DFT results

Q: What does r²SCAN give for CoIn2Ni2Sc5 (space group P4/mbm)?
A: The nearest-neighbour Sc–Ni distance is 2.57 Å, the nearest-neighbour Sc–Co distance is 2.74 Å and the nearest-neighbour Ni–In distance is 2.93 Å.